DFT results

potassium platinum oxide K2Pt3O8 (C2/m, monoclinic) by r2SCAN+rVV10 => volume of the conventional unit cell (26 atoms) 388.4 Å³, volume per atom 14.94 Å³
Mg3ZnTe4 (Pmm2) by PBEsol+U => volume of the conventional unit cell 254.4 Å³, number of formula units Z 1
hexagonal ZrO by GGA-PBE => volume of the conventional unit cell 78.24 Å³, number of atoms in the cell 6
PtGe2 (Pnnm) by GGA-PBEsol => volume of the conventional unit cell (6 atoms) 104.6 Å³
GaAl2AsSb2 (Pm, monoclinic) by PET-OMat-S (machine-learned potential) => volume of the conventional unit cell 334.5 Å³, number of atoms in the cell 12
calcium manganese oxide Ca2MnO3 (Immm, orthorhombic) by BEEF-vdW => volume of the conventional unit cell (12 atoms) 159.3 Å³
BiSb3P4S4 (P1, triclinic) by r2SCAN+D3(BJ) => volume of the conventional unit cell (12 atoms) 318.0 Å³
LaCuAl intermetallic (C2/m, monoclinic) by r²SCAN => volume of the conventional unit cell 263.6 Å³, number of formula units Z 4
cadmium cobalt fluoride CdCoF5 (Immm, orthorhombic) by HSE => volume of the conventional unit cell 201.8 Å³, number of formula units Z 2, volume per atom 14.41 Å³
Ni2AgZn intermetallic (P4/mmm, tetragonal) by HSE => volume of the conventional unit cell 51.48 Å³, number of atoms in the cell 4
ordered Al0.75In0.25P0.25As0.75 (Pmm2, orthorhombic) by GFN1-xTB (tight binding) => volume of the conventional unit cell 180.2 Å³, number of atoms in the cell 8
Hf3Au5 intermetallic (P4/mmm, tetragonal) by r²SCAN => volume of the conventional unit cell (8 atoms) 149.1 Å³, volume per atom 18.63 Å³
ordered Cd0.625Zn0.375Te (Cm, monoclinic) by GGA-PBE => volume of the conventional unit cell 1065 Å³, number of atoms in the cell 32
yttrium scandium fluoride YScF6 (Fm-3m, cubic) by r²SCAN => volume of the conventional unit cell (Z = 4) 589.2 Å³
GaAlP2 (P-4m2) by PBE+D3(BJ) => volume of the conventional unit cell 81.33 Å³, number of formula units Z 1, volume per atom 20.33 Å³
erbium ruthenium silicide ErRu3Si2 (Imma, orthorhombic) by r²SCAN => volume of the conventional unit cell 376.1 Å³, number of atoms in the cell 24
Ag2MgSiS4 (Pmn21, orthorhombic) by r²SCAN => volume of the conventional unit cell (Z = 2) 346.4 Å³
Zr2IrCo intermetallic (R-3m, rhombohedral) by GGA-PBEsol => volume of the conventional unit cell (hexagonal axes) 199.9 Å³, number of atoms in the cell 12, volume per atom 16.66 Å³
AgGaTe2 (I-42d) by GGA-PBEsol => volume of the conventional unit cell (Z = 4) 477.2 Å³
indium silver selenide InAgSe2 (P2/m, monoclinic) by r²SCAN => volume of the conventional unit cell 198.7 Å³, number of atoms in the cell 8
Cs2Fe(SO4)2·2H2O (P-1, triclinic) by r2SCAN+U => volume of the conventional unit cell (19 atoms) 264.5 Å³, volume per atom 13.92 Å³
lithium indium aluminum sulfide Li2InAlS4 (I-42m, tetragonal) by r²SCAN => volume of the conventional unit cell 336.6 Å³, number of formula units Z 2
chalcopyrite CdSnAs2 (I-42d, tetragonal) by LDA => volume of the conventional unit cell 440.7 Å³, number of formula units Z 4
Ge2In2STe4 (Cm, monoclinic) by PET-OMAD-S (machine-learned potential) => volume of the conventional unit cell (18 atoms) 485.1 Å³, volume per atom 26.95 Å³